HSE06 gives the Sr-Mg-Pt-Sn compound Sr₂MgPt₂Sn₃ [#8] (remark: doubtful: it includes the strain energy of another functional's geometry) a formation energy of -0.8 eV/atom.

B3LYP predicts that CuSO4·5H2O [P-1] has a formation energy of -1.1 eV/atom. Measurements on it find a formation enthalpy of -2279.7 kJ/mol for CuSO4(H2O)5, or -1.1251 eV/atom.